InCdAsS (space group R3m) by r2SCAN+rVV10 -> per-atom electron population of the occupied Cd(4d) states 10, DOS-weighted average of E − E_VBM over occupied Cd 4d states -8.43 eV, per-atom electron population of the occupied In(5s) states 1.0, DOS-weighted average of E − E_VBM over occupied In 5s states -6.03 eV, per-atom electron population of the occupied In(5p) states 1.7, per-atom electron population of the occupied As(4s) states 1.5
In3La10Te3 (space group P-62m) by r²SCAN -> resistivity–mean free path product along the worst axis 54.6 ×10⁻¹⁶ Ω m², transport spin polarisation 15 %
RhCu2Se2S (space group C2/m) by r²SCAN -> bare conduction-electron plasma energy Ep 2.01 eV, lowest bare plasma energy over all polarisations 1.06 eV, lowest plasmon energy 19.57 eV, αs (opaque sample) 53 %, luminous transmittance of a 10 nm thick film 33 %, hyperbolic spectral bandwidth Δ(ħω) 0.00 eV
Ga2Ru4FeMg (space group P4/mmm) by r²SCAN -> shear modulus G 102 GPa, Young's modulus E 263 GPa, Poisson's coefficient ν 0.28, volumetric mass density 9.56 g/cm³, bulk modulus 203 GPa, universal anisotropy 0.70
SnCdSbAs (space group Cc) by r2SCAN+rVV10 (remark: may be too low, without LO-TO splitting) -> maximum phonon frequency 222 cm⁻¹
amorphous As21Ge21S58 by r2SCAN+rVV10 (remark: a learned potential made the glass) -> mean Born charge of As 1.13 e, mean Born charge of Ge 2.57 e, mean Born charge of S -1.34 e
TeOF2 (space group P21) by r²SCAN -> ε(0) 10.5
Ti2NaSbO6 (space group P4mm) by r²SCAN -> per-atom electron population of the occupied Ti(3d) states 2.0, DOS-weighted average of E − E_VBM over occupied Ti 3d states -3.81 eV, per-atom electron population of the occupied Sb(5s) states 1.6, DOS-weighted average of E − E_VBM over occupied Sb 5s states -6.29 eV, per-atom electron population of the occupied Sb(5p) states 1.4, DOS-weighted average of E − E_VBM over occupied Sb 5p states -4.18 eV